Computed values

Compound  Space group  Case  Theory  Result
ordered Cs1.5Na0.5Te  No. 63  temperature: 300  self-consistent phonons (a learned potential corrected by PBEsol, on DFT's structure as the potential relaxed it when warm)  vibrational entropy at 300 K by SCPH in a potential corrected to PBEsol 170.4 J/(mol K); temperature from which it is stable by SCPH in a potential corrected to PBEsol 0.0 K
C1 Ru3 Zr1  No. 221  temperature: 300  self-consistent phonons (a learned potential corrected by PBEsol, on DFT's structure as the potential relaxed it when warm)  vibrational entropy at 300 K by SCPH in a potential corrected to PBEsol 127.0 J/(mol K); temperature from which it is stable by SCPH in a potential corrected to PBEsol 0.0 K
Ba2 F1 N1  No. 164  temperature: 300  self-consistent phonons (a learned potential corrected by PBEsol, on DFT's structure as the potential relaxed it when warm)  vibrational entropy at 300 K by SCPH in a potential corrected to PBEsol 146.4 J/(mol K); temperature from which it is stable by SCPH in a potential corrected to PBEsol 0.0 K
Li1 Lu1 O2  No. 141  temperature: 300  self-consistent phonons (a learned potential corrected by PBEsol, on DFT's structure as the potential relaxed it when warm)  vibrational entropy at 300 K by SCPH in a potential corrected to PBEsol 87.6 J/(mol K); temperature from which it is stable by SCPH in a potential corrected to PBEsol 0.0 K
Be1 Ca1 Rh1 Si2  No. 129  temperature: 300  self-consistent phonons (a learned potential corrected by PBEsol, on DFT's structure as the potential relaxed it when warm)  vibrational entropy at 300 K by SCPH in a potential corrected to PBEsol 114.0 J/(mol K)
Pt3 Rb2 Te4  No. 70  temperature: 300  self-consistent phonons (a learned potential corrected by PBEsol, on DFT's structure as the potential relaxed it when warm)  vibrational entropy at 300 K by SCPH in a potential corrected to PBEsol 438.3 J/(mol K)